{"compound": "Zr6VGa2", "space_group": "P-62m, no. 189", "method": "vdW-DF3-opt2", "remark": "doubtful: it includes the strain energy of another functional's geometry", "energy of formation [eV/atom]": -0.27}
{"compound": "Pt4CuAgGa2", "space_group": "Cmmm", "method": "HSE06 hybrid DFT", "energy of formation [eV/atom]": -0.53}
{"compound": "pyrite-type SiO2", "space_group": "Pa-3, no. 205", "method": "DFT-LDA", "remark": "doubtful: it includes the strain energy of another functional's geometry", "energy of formation [eV/atom]": -2.93, "experimental value": "SiO2 (α quartz, P3121): formation enthalpy = -911 kJ/mol, or -3.15 eV/atom (298.15 K)"}
{"compound": "Ti2TaSi2", "space_group": "P4/mbm", "method": "PET-MAD-S 1.6 (machine-learned potential)", "energy of formation [eV/atom]": -0.79}
{"compound": "Ba3Ca2Ge2N6", "space_group": "C2/c, no. 15", "method": "r2SCAN meta-GGA", "energy of formation [eV/atom]": -0.84}
{"compound": "CoW3(PO4)6", "space_group": "R3, no. 146", "method": "r2SCAN+U", "energy of formation [eV/atom]": -2.28}
{"compound": "HfZn3", "space_group": "Pm-3m, no. 221", "method": "optB88-vdW", "energy of formation [eV/atom]": -0.19}
{"compound": "MnFe2SnN", "space_group": "P4/mmm, no. 123", "method": "r2SCAN meta-GGA", "energy of formation [eV/atom]": -0.07}
{"compound": "inverse perovskite Yb3AlC", "method": "BEEF-vdW", "energy of formation [eV/atom]": 0.13}
{"compound": "AgBiCr4O14", "space_group": "I4, no. 79", "method": "r2SCAN meta-GGA", "energy of formation [eV/atom]": -1.60}
{"compound": "InAlTiGeO6", "space_group": "C2, no. 5", "method": "r2SCAN meta-GGA", "energy of formation [eV/atom]": -2.41}
{"compound": "AgZrTa", "space_group": "Cmme", "method": "DFT-LDA", "remark": "doubtful: it includes the strain energy of another functional's geometry", "energy of formation [eV/atom]": 0.01}